compound & space group & method & maximum atomic magnetic moment μ_max [Bohr magnetons] & volume magnetization μ0M [T] & abs(P(EF)) [%] & energy by which FM order is favored over the best competing order [meV per magnetic atom] \\
\hline
Pt3Rh & I4/mmm & r2SCAN & 0.98 & 0.40 & 7 & 48 \\